First-principles data

Within vdW-DF-cx, trigonal AcInI in P-3m1 is found to have a magnetic moment of 0.00 μB/formula unit.

Within r2SCAN meta-GGA, trigonal Li3In2Sn in P-3m1 is found to have a magnetic moment of 0.00 μB/formula unit.

Within r²SCAN+rVV10, Sr7LaO8 in Fm-3m is found to have a magnetic moment of 0.00 μB/formula unit.

Within r²SCAN+rVV10, monoclinic KNaCe2Se4 in P2/m is found to have a magnetic moment of 0.00 μB/formula unit.

cubic Mg2Ni6B in Fm-3m was studied in r2SCAN meta-GGA (remark: the magnetic order is undecided), where its magnetic moment equals 0.57 μB/formula unit.

monoclinic Mg3Ta2N4 in C2/m was studied in r2SCAN meta-GGA, where its magnetic moment equals 0.00 μB/formula unit.

monoclinic La2FeGaO6 in P21/c was studied in r²SCAN+U, where its magnetic moment equals 0.00 μB/formula unit.

trigonal LiCuZn4 in P-3m1 was studied in r2SCAN meta-GGA, where its magnetic moment equals 0.00 μB/formula unit.

trigonal Rh2AlSi2 in P-3m1 was studied in r2SCAN meta-GGA, where its magnetic moment equals 0.00 μB/formula unit.

Within DFT (PBEsol), tetragonal Sr2CoTcO6 in I4/m (remark: not the ground state) is found to have a magnetic moment of 2.00 μB/formula unit.

Within mBEEF, hexagonal Mn2Ge in P63/mmc (remark: other calculations of this phase find no net moment) is found to have a magnetic moment of 6.39 μB/formula unit.

rhombohedral TiInF6 in R-3 was studied in r2SCAN meta-GGA (remark: another spin order may be lower), where its magnetic moment equals 1.00 μB/formula unit.

tetragonal CrSI in P42/mmc was studied in DFT (PBE), where its magnetic moment equals 3.0 μB/formula unit.

rhombohedral Mn3Ge2 in R-3m was studied in r2SCAN meta-GGA, where its magnetic moment equals 0.00 μB/formula unit.

Rb2Mg2SbAs in P4mm was studied in r2SCAN meta-GGA, where its magnetic moment equals 0.00 μB/formula unit.

Within r²SCAN+rVV10, orthorhombic NaGe3P3 in Pmc21 is found to have a magnetic moment of 0.00 μB/formula unit.

monoclinic CsNaOsCl6 in C2 was studied in r²SCAN+rVV10, where its magnetic moment equals 0.00 μB/formula unit.

rhombohedral Bi2CrInO6 in R3 was studied in B3PW91 (remark: another spin order may be lower), where its magnetic moment equals 3.0 μB/formula unit.

Within r2SCAN meta-GGA, rhombohedral LuZrBi2 in R-3m (remark: the magnetic order is undecided) is found to have a magnetic moment of 0.30 μB/formula unit.

rhombohedral MgTiN2 in R-3m was studied in r²SCAN+rVV10, where its magnetic moment equals 0.00 μB/formula unit.

Within optB86b-vdW, orthorhombic K2PdS2 in Immm is found to have a magnetic moment of 0.00 μB/formula unit.

Within r2SCAN meta-GGA, tetragonal Hf16Ni31InAl16 in I-4m2 is found to have a magnetic moment of 0.00 μB/formula unit.

orthorhombic ZnVO3F in Pca21 was studied in r²SCAN+rVV10, where its magnetic moment equals 0.00 μB/formula unit.

Within r2SCAN meta-GGA, tetragonal YMn2Ge2 in I4/mmm is found to have a magnetic moment of 0.00 μB/formula unit.

Within LDA (VWN), tetragonal Mn2Fe5Al in I4/mmm is found to have a magnetic moment of 9.16 μB/formula unit.

Within r2SCAN meta-GGA, monoclinic Cd3Te2S in Cc is found to have a magnetic moment of 0.00 μB/formula unit.

Within r²SCAN+U, monoclinic CoSO4·H2O in C2/c is found to have a magnetic moment of 0.00 μB/formula unit.

orthorhombic Hf3TiAu4 in Fmm2 was studied in DFT (PBEsol) (remark: doubtful: two programs disagree under PBEsol; another spin order may be lower), where its magnetic moment equals 2.05 μB/formula unit.

tetragonal SrLaVO4 in I4mm was studied in DFT (PBEsol) (remark: other calculations of this phase find no net moment), where its magnetic moment equals 1.81 μB/formula unit.

Within r2SCAN meta-GGA, hexagonal Ni2VSb in P63/mmc is found to have a magnetic moment of 0.00 μB/formula unit.

Within r2SCAN meta-GGA, Ga4P5H3 in P1 is found to have a magnetic moment of 0.00 μB/formula unit.

Within DFT (PBE), LiTlCr2S4 in Imma is found to have a magnetic moment of 6.01 μB/formula unit.